Computed values

rigid-ion Morse (force field) gives Ca₂TiGeO₆ (I4/m) a unit-cell volume of 217.5 Å³ and a number of atoms in the cell of 20. PBEsol predicts that InSb₂Se (P1̄) has a unit-cell volume of 245.8 Å³ and a number of formula units Z of 2. r2SCAN predicts that nitratine (NaNO3) (R-3c) has a unit-cell volume (hexagonal axes, Z = 6) of 363.3 Å³. PBEsol gives Mg3Y3AuSi2 (P-62m) a unit-cell volume of 190.0 Å³, a number of atoms in the cell of 9 and a volume per atom of 21.11 Å³. r2SCAN+SOC gives TiHf₂CN₂ (I4mm) a unit-cell volume (Z = 2) of 135.2 Å³ and a volume per atom of 11.26 Å³. HSE06+D3 predicts that Bi3InSe6 (R3m) has a unit-cell volume (hexagonal axes, 30 atoms) of 793.5 Å³. EAM (force field) predicts that PtAg₃ (Pm3̄m) has a unit-cell volume (Z = 1) of 63.72 Å³. r2SCAN gives Cd₄SnS₃Se₂ (Imm2) a unit-cell volume (20 atoms) of 442.0 Å³. PBE gives Sc₂YAl₃O₉ (Cmmm) a unit-cell volume of 298.3 Å³ and a number of formula units Z of 2. PET-OMAD-S (machine-learned potential) gives tungsten diselenide (P4₂/mnm) a unit-cell volume of 126.0 Å³ and a number of formula units Z of 2. PBEsol predicts that MgCdZn₄Se₄STe (P1) has a unit-cell volume (Z = 1) of 290.4 Å³ and a volume per atom of 24.20 Å³. EAM (force field) predicts that FePd2PtNi4 (Pmmm) has a unit-cell volume (8 atoms) of 99.44 Å³. r2SCAN+rVV10 predicts that CsLaHgS₃ (Cmcm) has a unit-cell volume (Z = 4) of 725.3 Å³. PBE gives Cs₂MgGe₃Se₈ (P2₁2₁2₁) a unit-cell volume (56 atoms) of 1958 Å³. r2SCAN+D3(BJ) gives Zr₂Se₃Te (Cc) a unit-cell volume of 669.3 Å³ and a number of formula units Z of 4. PBE+U predicts that Co₂SeO₄F₂ (C2/c) has a unit-cell volume of 607.7 Å³, a number of formula units Z of 4 and a volume per atom of 16.88 Å³. PBEsol gives rhombohedral Sb (R-3m) a unit-cell volume (hexagonal axes) of 179.2 Å³ and a number of atoms in the cell of 6. HSE06 gives lanthanum lutetium oxide (Ibca) a unit-cell volume of 1285 Å³ and a number of formula units Z of 16. PBEsol gives CoPt₄Ni₃ (I4/mmm) a unit-cell volume (16 atoms) of 205.9 Å³ and a volume per atom of 12.87 Å³. PET-OMAD-S (machine-learned potential) predicts that indium oxide (C2/m) has a unit-cell volume (20 atoms) of 264.7 Å³. r2SCAN+rVV10 gives Sc5Te6 (C2/m) a unit-cell volume of 590.9 Å³ and a number of atoms in the cell of 22. WC predicts that Pt₂PdNiGe₄ (Pm) has a unit-cell volume of 125.1 Å³ and a number of atoms in the cell of 8. r2SCAN predicts that Ba₂PbTiO₆ (Fm3̄m) has a unit-cell volume of 567.2 Å³ and a number of formula units Z of 4. PBE gives Li₅Sc₂Cu₅Al₃ (P3m1) a unit-cell volume of 230.5 Å³ and a number of formula units Z of 1.